Simulation summary

With PBE0-1/3, we obtain for orthorhombic perovskite lanthanum manganite a computed occupied-unoccupied gap of 1.322 eV and a largest local spin magnetic moment μ_spin of 3.619 Bohr magnetons. In experiments on it, the ordered moment is 3.7 μB (for Mn). With DFT-HSE06, we obtain for BrF3Mn2 (P-3m1) a computed E_gap of 4.31 eV. With DFT-r2SCAN, we obtain for Ga2MnZr6 (P-62m) a 4d-projected electron count per Zr site in the occupied bands of 3.0, a Zr 4d-band center vs. E_F (occupied states) of -1.45 eV, a 3d-projected electron count per Mn site in the occupied bands of 5.8, a Mn 3d-band center vs. E_F (occupied states) of -2.19 eV, a 4s-projected electron count per Ga site in the occupied bands of 1.2 and a Ga 4s-band center vs. E_F (occupied states) of -6.35 eV. Calculations on holes in BaB2S4 (Cc) with HSE06+SOC yield an absolute Seebeck coefficient S(T = 900 K) at doping level N = 1e+18 cm⁻³ of 806 μV/K, an absolute Seebeck coefficient S(T = 900 K) at doping level N = 1e+19 cm⁻³ of 607 μV/K, an absolute Seebeck coefficient S(T = 900 K) at doping level N = 1e+20 cm⁻³ of 409 μV/K and an absolute Seebeck coefficient S(T = 900 K) at doping level N = 1e+21 cm⁻³ of 210 μV/K. Calculations on a NiAs-type RhTe (10-11)/rhombohedral MgCN2 (11-20) stack with r2SCAN+rVV10 yield a minimum interfacial distance of 2.18 Å and an interface dipole barrier of 0.60 eV. Calculations on FeMnS2 (P-4m2) (-1% biaxial strain in the (001) plane) with HSEsol (remark: not the ground state; doubtful) yield a largest local spin magnetic moment μ_spin of 3.841 Bohr magnetons. Calculations on a Ni (001) coating on TiO2 (101) (rutile structure) with r2SCAN+rVV10 yield an interfacial distance of 1.55 Å. With r2SCAN+U, we obtain for AgAsO5V (P2_1/c) a m_e* of 3.70 m_0. With r2SCAN+rVV10, we obtain for a rhombohedral Y2C (0001)/chalcopyrite CuInTe2 (103) stack a minimum interfacial distance of 2.95 Å and an interface dipole barrier of -0.64 eV. With DFT-r2SCAN, we obtain for TiNiBe4 (F-43m) a μ_Ti of 0.84 Bohr magnetons, a μ_Ni of 0.53 Bohr magnetons and a μ_Be of 0.06 Bohr magnetons. Calculations on N2SnSr2 (Cmce) (at 300 K) with DFT-r2SCAN yield a phonon frequency at 50% of cumulative κ_lat (grain size 100 nm) of 62 cm-1 and a phonon frequency at 90% of cumulative κ_lat (grain size 100 nm) of 149 cm-1. With Meep, on r2SCAN+rVV10 with the gap of HSE06, we obtain for K2O5Zr2 (Pnna) a flat-lens zone efficiency η under 532 nm illumination of 20.9 %. Calculations on BPSi2 (I-42d) (at 600 K) with DFT-r2SCAN yield a median mean free path of heat carriers of 180 nm, a median heat-carrier speed of 5.2 km s⁻¹ and a median phonon lifetime (heat-carrying modes) of 32 ps. With r2SCAN+rVV10, we obtain for C16H10FNOS (P-1) an average volume per atom of 10.8 Å³ per atom. Calculations on BaCu4Se3 (Cmcm) with DFT-r2SCAN yield a distance to the convex hull of 9 meV per atom, an E_coh of 3.86 eV atom⁻¹ and a calculated density of 6.52 g/cm^3. Calculations on CrTiGeO6 (P42nm) with DFT-HSE06 yield an ion-clamped dielectric constant of 6.16, an index of refraction of 2.48, a birefringence of 0.057, a reflectivity below the band gap of 0.181 and an electronic polarizability of 13.3 Å³ per formula unit. With DFT-r2SCAN, we obtain for As3CuGe2 (Imm2) a ΔE_f of -0.07 eV atom⁻¹. With r2SCAN+rVV10, we obtain for Al2Te5 (Cmc2_1) an electron mass parallel to the a-axis of 0.18 m_0, a conduction-band effective mass along c of 0.79 m_0 and an effective electron mass in the b direction of 2.5 m_0. With optB88-vdW, we obtain for AgBi2LaLi2 (P-3m1) (remark: doubtful: the gap is so narrow that the bands may be crossed or inverted) a computed direct band gap of 0.426 eV. Calculations on UFeGa5 (P4/mmm) with DFT-PBEsol yield a magnetization M of 0.00 Bohr magnetons per atom. Calculations on p-type carriers in wurtz-kesterite Ag2CdS4Sn with HSE06+SOC yield a maximum S²σ/τ at room temperature for abs(S) ≥ 100 μV/K of 10 ×10¹⁰ W/(m K² s). Calculations on Al2CO (R-3m) with TASK yield a computed direct band gap of 2.230 eV. With DFT-r2SCAN, we obtain for Fe3Ta2Zr (P4/mmm) a modulus of rigidity of 72.2 GPa, a Young's modulus E of 191 GPa, a Poisson's ratio of 0.32, a calculated density of 11.5 g/cm^3, a bulk modulus (K) of 181 GPa and a universal elastic anisotropy index of 0.40. Calculations on the (1 0 0) surface plane of tricopper silicide (Cu3Si) (Pm-3m) (top layer CuSi, then 2 Cu) with DFT-r2SCAN yield a work function Φ of 4.90 eV.